First-principles data

Rb2Zn3ScF12 (space group R-3m) was studied in r2SCAN, where its volume of the unit cell (hexagonal axes) equals 841.3 Å³ and its number of atoms in the cell equals 54.